HfV2O6 (Pbcn, No. 60)
functional: r2SCAN+U
compression modulus: 228 GPa

Mg6GaSn2 (Immm, No. 71)
functional: r²SCAN
compression modulus: 46 GPa

MoCrAl2B2 (Amm2, No. 38)
functional: r²SCAN
compression modulus: 214 GPa

C14H30N2O14 (P-1)
functional: r2SCAN+rVV10
compression modulus: 21 GPa